CaFeO3 [Pnma] by r2SCAN+DMFT at 600 K -> DMFT magnetic-ion character of the band-edge states (lesser of the two edge values, 0 if there is no gap or a broad band defines it) 0.00 %
tetragonal Fe₃Al₂Si₃(110) slab [P-4n2, No. 118] by r2SCAN meta-GGA (remark: perhaps lowered by a distortion) -> surface energy σ 1.90 J/m^2
C28H20N2O4 [P-1] by r2SCAN+rVV10 -> EFG V_zz (N) -10.1 ×10²¹ V/m², η_Q(N) 0.11, N quadrupolar coupling constant C_Q (absolute value) 4.99 MHz, maximum nitrogen nuclear quadrupole resonance (NQR) frequency 3.88 MHz
orthorhombic BaAg₂TiS₄(001) slab [I222, No. 23], Ag-terminated, with 2 S beneath by r2SCAN meta-GGA -> direction-averaged surface stress (tensile positive) 0.9 N/m
tetragonal Au₆InSb [P4/mmm, No. 123] by r2SCAN meta-GGA -> real relative permittivity (n² − k²) at 633 nm -18, ε″(633 nm) 19
monoclinic Zr₂TaC₂ [C2/c, No. 15], keeping the Ti₂TaC₂ lattice by r2SCAN meta-GGA -> N(E) within ~0.2 eV of E_F 0.384 states/eV per atom
tetragonal Cs₂TlCl₅ [I4mm, No. 107] by LAK -> CBM effective mass 0.64 m_0
monoclinic Sr₂Cu(PO₄)₂ [C2/m, No. 12], 300 K by r2SCAN meta-GGA -> 50% quantile of the κ_L-weighted phonon frequency distribution for a 100 nm grain size 72 cm-1, 90% quantile of the κ_L-weighted phonon frequency distribution for a 100 nm grain size 241 cm-1
tetragonal YSbS [I4/mmm, No. 139] by r2SCAN meta-GGA -> shortest Y–S bond length 2.74 Å, closest Sb–Sb contact distance 2.87 Å
monoclinic C₂H₉Ag₂N₂S₃Sb [Pc, No. 7] by r2SCAN and r2SCAN+rVV10 -> largest component of the Pockels tensor 3.56 pm/V, maximum electro-optic figure of merit n³r 40.5 pm/V, largest n³r divided by the dielectric constant along the field 4.42 pm/V
monoclinic Cs₃PrHo₂S₆ [C2/m, No. 12] by r2SCAN+rVV10 (remark: 4f levels left out) -> calculated band gap E_g 2.40 eV
AlGaSSe2 [Cc] by HSE06 hybrid DFT -> lattice constant a 6.792 Å, unit-cell parameter b 11.41 Å, length of lattice vector c 6.793 Å, crystal density 3.882 g/cm³, mean distance to the closest neighbouring atom 2.287 Å, β angle of the conventional unit cell 111.3 °
orthorhombic Hf₂Rh₂Al [Immm, No. 71] by r2SCAN meta-GGA -> hyperbolic bandwidth 0.00 eV, ⟨ε_2^inter⟩ (800–2500 nm) 33
Zn2SnGeAs4 [I-4], electrons by r2SCAN + spin-orbit coupling (remark: The undoped crystal's own electrons and holes change the coefficient by 10 μV/K or more up to 10¹⁸ per cm³ at 900 K, and the second set's often at heavier doping and lower temperature too. Those values hang on the gap, and on giving electrons and holes the same relaxation time. r2SCAN usually makes a gap too narrow. HSE06 gives these bands a gap of 0.82 eV) -> thermoelectric power at 900 K and a carrier density of 1e+18 cm⁻³ -213 μV/K, thermoelectric power at 900 K and a carrier density of 1e+19 cm⁻³ -195 μV/K, thermoelectric power at 900 K and a carrier density of 1e+20 cm⁻³ -162 μV/K
monoclinic KYMnWO₆ [P2₁, No. 4] by r2SCAN+U -> shear modulus 56 GPa, modulus of elasticity 145 GPa
cubic ZnCuAl₄O₈ [F-43m, No. 216], at p = 8 GPa by PBEsol+U -> N(E) within ~0.4 eV of E_F 0.206 states/eV per atom, electron spin polarization in an energy window around E_F -95.83 %, maximum spin magnetic moment on a single atom 0.554 μ_B
La2MoCrC3 [Cm] by r2SCAN meta-GGA -> C11 203 GPa, C12 104 GPa, C13 70.6 GPa, C22 170 GPa, C23 48.0 GPa, C33 237 GPa
tetragonal Ti₄Cr [I4/m, No. 87] by OFR2 -> N(E) within ~0.2 eV of E_F 1.371 states/eV per atom
Sr7SnP6 [Ibam] by r2SCAN+rVV10 shifted to the HSE06 gap -> refractive index in the long-wavelength limit 2.65, high-frequency relative permittivity 7.01, refractive index at a wavelength of 589 nm 3.16, long-wavelength birefringence 0.152, birefringence at 589 nm 0.344, E_onset (direct absorption, α = 1/μm) 1.94 eV
tetragonal Fe₂PaWO₈ [I-4m2, No. 119] by r2SCAN+U -> m_e* in the ab plane 4.5 m_0, c-axis electron effective mass 3.1 m_0
tetragonal Y₂Bi [P4/nmm, No. 129] by r2SCAN+rVV10 -> magnetisation μ_0M 0.043 T, Fermi-level spin polarization 20 %
tetragonal Ba₄Mn₄Sn₃Ge [I4mm, No. 107] by MACE-MPA-0 (machine-learned potential) (remark: not the ground state) -> incompressibility 32 GPa
bilayer RhTe₂ by r2SCAN+rVV10 -> normal stiffness 124 GPa/nm, tangential stiffness 40.6 GPa/nm, vdW gap between facing atomic planes 2.70 Å
Pr3Cu4Sn4 [Immm] by r2SCAN meta-GGA (remark: 4f levels left out) -> calculated E_gap with SO coupling 0.00 eV